First-principles data

* orthorhombic La2OTe2 (Ibam): HSE06 hybrid DFT unit cell volume 563.3 Å³, number of formula units Z 4
* rhombohedral CdCl2 (R-3m): rev-vdW-DF2 cell volume (hexagonal axes, Z = 3) 225.3 Å³, volume per atom 25.04 Å³
* hexagonal Zn4AlGaO7 (P63/mmc): SevenNet-0 (machine-learned potential) cell volume 296.7 Å³, number of formula units Z 2
* trigonal YIrI (P-3m1): r2SCAN+rVV10 unit cell volume 175.4 Å³, number of formula units Z 2
* cristobalite-like GeSe2 (I-42d): r2SCAN meta-GGA volume of the unit cell 337.6 Å³, number of atoms in the cell 12
* hexagonal Re3CdGe2 (P6/mmm): DFT (PBEsol) cell volume (Z = 1) 106.1 Å³, volume per atom 17.68 Å³
* Pd2CuZn5 (I4/mmm): r2SCAN+rVV10 cell volume (16 atoms) 214.4 Å³, volume per atom 13.40 Å³
* monoclinic Ta11MoSi24 (C2): r2SCAN meta-GGA conventional cell volume 1031 Å³, number of formula units Z 2, volume per atom 14.32 Å³
* orthorhombic Hf4Ta8BiSb2As (Pmm2): r2SCAN meta-GGA cell volume (16 atoms) 313.8 Å³
* hexagonal Ga2AlN2Sb (P63mc): rev-vdW-DF2 unit cell volume 196.4 Å³, number of formula units Z 2
* tetragonal Ca2PdGa3Al4 (P-4m2): r2SCAN meta-GGA cell volume V 194.5 Å³, number of atoms in the cell 10
* fluorite CaF2: WC unit cell volume (12 atoms) 160.2 Å³